DFT results

At the HSE level, the Hf_Si–N_O center in alpha-quartz silicon(IV) oxide (P3_221) (remark: shallow levels aren't counted) shows a most negative stable charge state of -1 e.

At the HSE level, P on Ge's site next to P on Si's site in zinc-blende SiGe (F-43m) (an ordered alloy) (remark: P_Ge–P_Si can rearrange into a lower defect; shallow levels aren't counted) shows a most negative stable charge state of 0 e.

At the HSE level, the Sn_In–Vac_Ga center in InGaZnO4 (indium gallium zinc oxide) (P2/m) (an ordered alloy) (remark: shallow levels aren't counted) shows a most negative stable charge state of -2 e.

At the HSE level, the W_Hf–H_i center in m-hafnium(IV) oxide (remark: some electrons of W_Hf–H_i(-3) may be the host's own; shallow levels aren't counted) shows a most negative stable charge state of -3 e.